We ran PET-OMat-S (machine-learned potential) on NaLiMnTa3O8 (R3m) and found that its cell volume (hexagonal axes) is 525.9 Å³ and its number of atoms in the cell is 42. We ran r²SCAN+D4 on Sb2Se2S (R-3m) and found that its cell volume V (hexagonal axes, 15 atoms) is 395.4 Å³ and its volume per atom is 26.36 Å³. We ran r²SCAN on CaMgRhH6 (F-43m) and found that its cell volume is 328.3 Å³ and its number of atoms in the cell is 36. We ran r²SCAN+rVV10 on LuAg3Sb2S6 (R3) and found that its cell volume (hexagonal axes) is 925.6 Å³ and its number of formula units Z is 3. We ran r²SCAN on HfMoGe2 (Imm2) and found that its conventional cell volume (8 atoms) is 145.2 Å³. We ran vdW-DF-C09 on InGa3PAs3 (Pmm2) and found that its cell volume is 190.7 Å³ and its number of formula units Z is 1. We ran GGA-PBEsol on CsIO3 (Pmn21) and found that its unit-cell volume is 196.6 Å³ and its number of formula units Z is 2. When GeBrCl (C2/m) is calculated with rev-vdW-DF2, the cell volume V (Z = 4) is 340.4 Å³.